First-principles data

Formula  Symmetry  System  Theory  Frequency of the lowest Γ-point optical mode (negative values denote imaginary frequencies) [cm⁻¹]
TiSn2Se6  C2/m, #12  -  r2SCAN+D3(BJ)  -108.7
VPt2Al  Fm-3m, #225  -  DFT-PBEsol  44.76
Pb4SnS4Se  R-3m, #166  -2% biaxial strain in the (0001) plane  PET-MAD-S 1.6 (machine-learned potential)  28.76
Cu4Zn2SiGeS8  Pm, #6  -  DFT (r2SCAN)  64.32